HfSi2Ti2 (space group P4/mbm, #127) by r2SCAN -> energy above hull 83 meV/atom, cohesive energy 5.79 eV/atom, states at Fermi level 0.73 per eV per atom, unenhanced Sommerfeld coefficient 8.55 mJ/(mol K²), density 6.85 g/cm³, formation energy with spin-orbit coupling -0.780 eV/atom
BCa15O48ScSe15 (space group P1, #1) by a learned potential, harmonic, at constant volume, without any electrons' part, on a structure that the potential relaxed and DFT didn't -> harmonic heat capacity at 298 K by a learned potential 1512 J/(mol K)
MoRh (space group P4/mmm, #123) by PBEsol -> entropy at 298.15 K 62.36 J/(mol K)
BMg2Pd6 (space group P4/mmm, #123) by r2SCAN -> energy above hull 68 meV/atom, cohesive energy 4.33 eV/atom, states at Fermi level 0.30 per eV per atom, unenhanced Sommerfeld coefficient 6.48 mJ/(mol K²), density 8.78 g/cm³
NV2 (space group P42/mnm, #136) by PBEsol+DMFT -> electronic heat capacity coefficient γ 9.240 mJ/(mol K²)
BaTe2Y (space group R-3m, #166) by r2SCAN+rVV10 -> energy above hull 24 meV/atom, cohesive energy 4.72 eV/atom, states at Fermi level 0.45 per eV per atom, unenhanced Sommerfeld coefficient 4.28 mJ/(mol K²), density 5.75 g/cm³, formation energy with spin-orbit coupling -1.814 eV/atom
La2IrPtZn (space group P4/nmm) by r2SCAN -> energy above hull 68 meV/atom, cohesive energy 5.28 eV/atom, states at Fermi level 0.44 per eV per atom, unenhanced Sommerfeld coefficient 5.20 mJ/(mol K²), density 10.17 g/cm³, formation energy with spin-orbit coupling -0.811 eV/atom
Cu5PdPt2 (space group I4/mmm, #139) by r2SCAN -> energy above hull 17 meV/atom, cohesive energy 4.51 eV/atom, states at Fermi level 0.28 per eV per atom, unenhanced Sommerfeld coefficient 5.20 mJ/(mol K²), density 13.06 g/cm³, formation energy with spin-orbit coupling -0.131 eV/atom
GaB3P2Sb2 (space group Cmm2) by PET-OMAD-S (machine-learned potential) -> lowest optical phonon at the zone centre (negative if imaginary) 106.0 cm⁻¹, mean linear thermal expansion coefficient at 300 K 4.859 10⁻⁶/K, mean Grüneisen parameter at 300 K 0.790, heat capacity at constant pressure at 300 K 154.80 J/(mol K), entropy at 298.15 K 164.48 J/(mol K)
Ge2W (space group Pnma, #62) by r2SCAN -> specific heat at 300 K 0.215 J/(g K), electrons part of heat capacity 0.3 J/(mol K)
C4Hf5Zr (space group C2/m, #12) by r2SCAN -> energy above hull 76 meV/atom, cohesive energy 7.64 eV/atom, states at Fermi level 0.58 per eV per atom, unenhanced Sommerfeld coefficient 13.7 mJ/(mol K²), density 11.4 g/cm³, formation energy with spin-orbit coupling -0.848 eV/atom
amorphous silicon lanthanum phosphorus oxide (La/(Si+La+P) = 0.39, P/(Si+La+P) = 0.11) by r2SCAN+rVV10 (remark: a learned potential made the glass) -> vibrational entropy at 300 K 2.23 k_B per atom, zero-point energy 86.2 meV/atom
Pb2Ru (space group P4/mmm, #123) by PBEsol+DMFT -> electronic heat capacity coefficient γ 4.476 mJ/(mol K²)
Sc2TaRu5Si2 (space group P4/mbm) by r2SCAN -> energy above hull 0.0 meV/atom, cohesive energy 6.45 eV/atom, states at Fermi level 0.42 per eV per atom, unenhanced Sommerfeld coefficient 9.8 mJ/(mol K²), density 9.06 g/cm³, formation energy with spin-orbit coupling -0.764 eV/atom
BiNpPd (space group F-43m, #216) by r2SCAN+rVV10 -> energy above hull 0.0 meV/atom, cohesive energy 4.69 eV/atom, states at Fermi level 0.04 per eV per atom, unenhanced Sommerfeld coefficient 0.27 mJ/(mol K²), density 11.86 g/cm³, formation energy with spin-orbit coupling -0.640 eV/atom
MnNbZn4 (space group F-43m, #216) by PBEsol+DMFT -> electronic heat capacity coefficient γ 6.390 mJ/(mol K²)
Bi2OS2 (space group P4/nmm) by r2SCAN+rVV10, harmonic -> ratio of the lowest phonon gap's upper edge to its lower (1 if there is no gap) by r2SCAN 1, zero-point energy by r2SCAN 33.7 meV per atom, vibrational entropy at 298 K by r2SCAN 176.5 J/(mol K)
AgCu3 (space group Pmmm, #47) by r2SCAN -> lowest optical phonon at the zone centre (negative if imaginary) 100.3 cm⁻¹, mean linear thermal expansion coefficient at 300 K 16.20 10⁻⁶/K, mean Grüneisen parameter at 300 K 2.205, heat capacity at constant pressure at 300 K 99.08 J/(mol K), entropy at 298.15 K 142.80 J/(mol K)
Ag5Ca6Ir (space group Cmmm, #65) by r2SCAN -> energy above hull 47 meV/atom, cohesive energy 3.12 eV/atom, states at Fermi level 0.60 per eV per atom, unenhanced Sommerfeld coefficient 17.0 mJ/(mol K²), density 5.63 g/cm³, formation energy with spin-orbit coupling -0.278 eV/atom
Ga3In2 (space group R-3m, #166) by r2SCAN -> energy above hull 77 meV/atom, cohesive energy 2.59 eV/atom, states at Fermi level 0.35 per eV per atom, unenhanced Sommerfeld coefficient 4.10 mJ/(mol K²), density 6.69 g/cm³
PdPt2Ta (space group Pmmn, #59) by r2SCAN -> energy above hull 0.0 meV/atom, cohesive energy 6.58 eV/atom, states at Fermi level 0.41 per eV per atom, unenhanced Sommerfeld coefficient 3.84 mJ/(mol K²), density 18.22 g/cm³, formation energy with spin-orbit coupling -0.715 eV/atom
AsIrSe (space group Pca21, #29) by r2SCAN -> isochoric heat capacity (50 K) 12.9 J/(mol K), isochoric heat capacity (100 K) 39.6 J/(mol K), isochoric heat capacity (200 K) 62.4 J/(mol K), isochoric heat capacity (298 K) 68.7 J/(mol K), isochoric heat capacity (600 K) 73.2 J/(mol K), isochoric heat capacity (1000 K) 74.4 J/(mol K)
BiO5RhZn2 (space group Cmcm, #63) by PET-MAD, harmonic, at constant volume, on a structure that the potential relaxed and DFT didn't -> harmonic heat capacity at 298 K by a learned potential 180.0 J/(mol K)
MgNi15Ge4 (space group P4/mmm) by r2SCAN -> energy above hull 23 meV/atom, cohesive energy 4.55 eV/atom, states at Fermi level 0.55 per eV per atom, unenhanced Sommerfeld coefficient 26.0 mJ/(mol K²), density 8.89 g/cm³
Cu2Pd3Zn (space group P-3m1, #164) by r2SCAN -> energy above hull 0.0 meV/atom, cohesive energy 3.93 eV/atom, states at Fermi level 0.20 per eV per atom, unenhanced Sommerfeld coefficient 2.82 mJ/(mol K²), density 10.56 g/cm³
RuZr3 (space group P4/mmm, #123) by a learned potential, harmonic, at constant volume, without any electrons' part, on a structure that the potential relaxed and DFT didn't -> harmonic heat capacity at 298 K by a learned potential 95.2 J/(mol K)
Cu4RhY (space group F-43m, #216) by r2SCAN -> energy above hull 57 meV/atom, cohesive energy 4.45 eV/atom, states at Fermi level 0.57 per eV per atom, unenhanced Sommerfeld coefficient 7.98 mJ/(mol K²), density 8.74 g/cm³
Lu2O6W (space group P2/c, #13) by r2SCAN -> isochoric heat capacity (50 K) 30.6 J/(mol K), isochoric heat capacity (100 K) 73.8 J/(mol K), isochoric heat capacity (200 K) 135.9 J/(mol K), isochoric heat capacity (298 K) 170.1 J/(mol K), isochoric heat capacity (600 K) 207.0 J/(mol K), isochoric heat capacity (1000 K) 217.8 J/(mol K)
HfTa5 (space group Cmmm, #65) by r2SCAN -> energy above hull 80 meV/atom, cohesive energy 7.62 eV/atom, states at Fermi level 1.47 per eV per atom, unenhanced Sommerfeld coefficient 20.82 mJ/(mol K²), density 16.08 g/cm³, formation energy with spin-orbit coupling 0.071 eV/atom
CrNiO6Pt (space group P-31c, #163) by r2SCAN+U -> energy above hull 173 meV/atom, states at Fermi level 0.33 per eV per atom, unenhanced Sommerfeld coefficient 7.11 mJ/(mol K²), density 7.34 g/cm³, formation energy with spin-orbit coupling -1.123 eV/atom
As6MnRu (space group C2/m, #12) by r2SCAN -> energy above hull 21 meV/atom, cohesive energy 3.60 eV/atom, states at Fermi level 0.07 per eV per atom, unenhanced Sommerfeld coefficient 1.36 mJ/(mol K²), density 6.40 g/cm³
AgPd2Ti2, (100) slab, around 15 Å in thickness, indices relative to the ordered structure's axes, outermost Pd exchanged for Ni by PBEsol+DMFT -> electronic heat capacity coefficient γ 19.850 mJ/(mol K²)